orthorhombic PtY (Cmcm, #63)
functional: DFT-r2SCAN
density: 10.66 g/cm³
energy above competing phases: 10 meV/atom
states at Fermi level: 0.68 per eV per atom

CuAu-type BiNa
functional: r2SCAN+rVV10
density: 6.95 g/cm³
energy above competing phases: -50 meV/atom
cohesive energy: 2.23 eV/atom
states at Fermi level: 0.32 per eV per atom
measured: density = 6.65 g/cm³ (X-ray)

NaCl-type GaN
functional: r2SCAN+rVV10
density: 7.46 g/cm³
energy above competing phases: 447 meV/atom
cohesive energy: 4.18 eV/atom
measured: GaN (wurtzite, P63mc): cohesive energy = 203 kcal/mol; GaN (zincblende, wurtzite): density = 6.1 g/cm³ (300 K)

hexagonal Cd2CoZr6 (P-62m, #189)
functional: DFT-PBE
density: 7.20 g/cm³
energy above competing phases: 37 meV/atom
cohesive energy: 4.99 eV/atom
states at Fermi level: 1.18 per eV per atom

cubic CdH (F-43m, #216)
functional: DFT-r2SCAN
density: 6.41 g/cm³
cohesive energy: 1.18 eV/atom
states at Fermi level: 0.427 per eV per atom

rhombohedral Mg3Na2Cl8 (R-3m, #166)
functional: r2SCAN+rVV10
density: 2.24 g/cm³
energy above competing phases: 3 meV/atom
cohesive energy: 3.60 eV/atom

trigonal CdTl2Br8 (P-3, #147)
functional: rev-vdW-DF2
density: 4.77 g/cm³
energy above competing phases: 66 meV/atom

monoclinic RuWV2P4 (P21, #4)
functional: DFT-r2SCAN
density: 7.72 g/cm³
cohesive energy: 5.34 eV/atom
states at Fermi level: 0.53 per eV per atom